Simulation summary

Compound & Symmetry & Functional & Result \\
\hline
Sn2SSeTe2 & P3m1 & rVV10 & unit cell volume 173.2 Å³; number of atoms in the cell 6; volume per atom 28.86 Å³ \\
Li2VNbO6 & R-3 & r2SCAN & cell volume V (hexagonal axes, 30 atoms) 294.8 Å³ \\
MgSn$_2$O$_5$ & #9 & HSE06 & unit-cell volume 378.9 Å³; number of atoms in the cell 32; volume per atom 11.84 Å³ \\
Ba$_2$BiInS$_5$ & #36 & r2SCAN & conventional cell volume (36 atoms) 999.1 Å³ \\
Pd4CuIn & F-43m & LDA & volume of the unit cell 374.6 Å³; number of formula units Z 4 \\
ScKF$_4$ & #123 & rev-vdW-DF2 & cell volume V (Z = 1) 81.83 Å³; volume per atom 13.64 Å³ \\
CaZnAs & #12 & PET-OMAD-S (machine-learned potential) & cell volume 265.5 Å³; number of formula units Z 4 \\
LiFeS$_2$ & #122 & r²SCAN+rVV10 & cell volume 310.6 Å³; number of atoms in the cell 16 \\
HgZn$_3$S$_3$Te & #160 & r²SCAN+D4 & cell volume (hexagonal axes, 24 atoms) 545.8 Å³ \\
Ruddlesden-Popper Sr$_3$Mn$_2$O$_7$ & - & r2SCAN & volume of the conventional unit cell 288.0 Å³; number of formula units Z 2 \\
GaAl$_3$PAs$_3$ & #8 & LDA & unit cell volume 351.3 Å³; number of formula units Z 2; volume per atom 21.96 Å³ \\
Heusler Ni$_2$TiAl & - & PBEsol & unit cell volume 198.1 Å³; number of atoms in the cell 16 \\
SiSn & Pm-3m & PBEsol & unit cell volume 41.01 Å³; number of formula units Z 1 \\
Ag$_2$HfO$_3$ & #193 & r2SCAN & unit-cell volume (Z = 4) 362.6 Å³ \\
GeSnAs2 & R3m & PBE+D3(BJ) & conventional cell volume (hexagonal axes, 12 atoms) 348.5 Å³ \\
Al$_4$P$_2$AsSb & #160 & PBE & unit-cell volume (hexagonal axes) 567.4 Å³; number of formula units Z 3 \\